According to r²SCAN+rVV10, C10H16N4O5 (C2/c) has a cell volume of 1239 Å³ and a number of formula units Z of 4. At the vdW-DF-cx level, Mg(OH)2 (Cm) shows a unit cell volume of 156.8 Å³ and a number of atoms in the cell of 20.